Calculated properties

rSCAN run on rock-salt InSe (space group Fm-3m) finished: cell volume V (8 atoms) = 201.2 Å³
MACE-MPA-0 (machine-learned potential) run on In₆PAs₂Sb₃ (space group Cm, monoclinic) finished: cell volume V = 644.7 Å³, number of formula units Z = 2
r2SCAN+rVV10 run on Ga2Se5 (space group C2) finished: cell volume V (14 atoms) = 352.8 Å³
MACE-MPA-0 (machine-learned potential) run on ScFeBC (space group P4mm, tetragonal) finished: cell volume V = 86.36 Å³, number of formula units Z = 2, volume per atom = 10.79 Å³
GGA-PBEsol run on Ga₂PSb (space group R-3m, rhombohedral) finished: cell volume V (hexagonal axes) = 241.7 Å³, number of formula units Z = 3
optB86b-vdW run on Cu3Ti-type Cu₃Sn finished: cell volume V = 114.3 Å³, number of formula units Z = 2, volume per atom = 14.28 Å³
r2SCAN+D3(BJ) run on Li₄TaBiNb₂O₁₂ (space group R3, rhombohedral) finished: cell volume V (hexagonal axes, Z = 3) = 637.0 Å³
GFN1-xTB (tight binding) run on SbB₅N₆ (space group R32, rhombohedral) finished: cell volume V (hexagonal axes) = 368.6 Å³, number of formula units Z = 3, volume per atom = 10.24 Å³